DFT results

TaTi₂VO₈ (Pmmm, No. 47) was studied in SCAN (remark: another spin order may be lower), where its magnetic moment per formula unit equals 1.89 μB.

Heusler ScPt₂Sn was studied in r2SCAN meta-GGA, where its total magnetic moment per formula unit equals 0.00 μB.

Cr₃Fe₂ (C2/m, No. 12) was studied in DFT-LDA (remark: doubtful; another spin order may be lower), where its magnetic moment equals 3.25 μB per formula unit.

Sr₂ZrRuO₆ (I4/m, No. 87) was studied in DFT-LDA (remark: another spin order may be lower), where its total magnetic moment per formula unit equals 1.91 μB.

Within r2SCAN+rVV10, Ag₂ScSbO₅ (Imm2, No. 44) is found to have a net magnetic moment of 0.00 μB/formula unit.

Within r2SCAN meta-GGA, SrCuSi (P63/mmc) is found to have a net magnetic moment of 0.00 μB/formula unit.

Ta₃Pt₄C (P4mm, No. 99) was studied in r2SCAN meta-GGA, where its M_tot equals 0.00 μB per formula unit.

HfZrCoSi2 (I-4m2) was studied in HSE06 hybrid DFT (remark: another spin order may be lower), where its net moment per formula unit equals 1.67 μB.

Within r2SCAN meta-GGA, Bi₂SnS₄ (R3̄m, No. 166) is found to have a total spin moment per formula unit of 0.00 μB.

Within HSEsol, GaGeSe (R-3m) is found to have a total spin moment of 0.00 μB/formula unit.

Within r2SCAN meta-GGA, FePd6Pt4Cd (P4/mmm) is found to have a magnetic moment per formula unit of 6.27 μB.

Within DFT (PBEsol), PdNi (C2/m, No. 12) is found to have a total spin moment of 1.05 μB per formula unit.

Within r2SCAN meta-GGA, SrAcMgAsO₆ (P4₂/mmc, No. 131) is found to have a total spin moment of 0.00 μB/formula unit.

Cs₂KSb (P6₃/mmc, No. 194) was studied in r2SCAN+rVV10, where its magnetic moment per formula unit equals 0.00 μB.

Within r2SCAN+U, TlCo₂F₆ (Imma, No. 74) is found to have a magnetic moment of 1.00 μB/formula unit.

Within r2SCAN meta-GGA, Zn4S3 (P-43m) is found to have a magnetic moment of 0.00 μB/formula unit.

Within DFT (PBE), VWS2Se2 (P-6m2) is found to have a magnetic moment of 0.89 μB/formula unit.

Within r2SCAN meta-GGA, Zn₂CoMn₉N₁₂ (Fmmm, No. 69) is found to have a net moment of 0.00 μB/formula unit.

Within HSE06 hybrid DFT, KCrSe2 (R-3m) is found to have a total magnetic moment per formula unit of 3.0 μB.

Li3BO3 (P2/c) was studied in r2SCAN+rVV10, where its total magnetic moment per formula unit equals 0.00 μB.

Rb₄MoS₄ (P4̄3m, No. 215) was studied in WC (remark: another spin order may be lower), where its M_tot equals 2.00 μB per formula unit.

Within vdW-DF-C09, Lu4Sc2RhO12 (P1) (remark: another spin order may be lower) is found to have a total magnetic moment of 3.00 μB/formula unit.

FeRu (P4/mmm, No. 123) was studied in r2SCAN meta-GGA, where its magnetic moment per formula unit equals 0.00 μB.

ZrSiTe (P4/nmm) was studied in optB86b-vdW, where its magnetic moment equals 0.00 μB per formula unit.

MgAlCrO₄ spinel (Imma, No. 74) was studied in r2SCAN+U, where its total magnetic moment equals 0.00 μB per formula unit.

Within r2SCAN meta-GGA, Sr₂CuFeF₉ (P2₁, No. 4) (remark: another spin order may be lower) is found to have a magnetic moment of 4.00 μB/formula unit.

Ca₄Al₆O₁₃ (I4̄3m, No. 217) was studied in r2SCAN meta-GGA, where its net magnetic moment equals 0.00 μB/formula unit.

Within r2SCAN meta-GGA, YCo2B2 (I4/mmm) is found to have a net magnetic moment of 0.00 μB per formula unit.

Within LDA (VWN), ZrTi2NbO8 (P-1) is found to have a total magnetic moment of 0.00 μB/formula unit.

Within r2SCAN meta-GGA, CaYAlO₄ (Aem2, No. 39) is found to have a total spin moment per formula unit of 0.00 μB.

Within r2SCAN meta-GGA, PdBeSi₃ (P3m1, No. 156) is found to have a magnetic moment of 0.00 μB per formula unit.

Within revTPSS, Nb₁₂ZnSb₃ (Fm3̄, No. 202) is found to have a total magnetic moment of 0.00 μB per formula unit.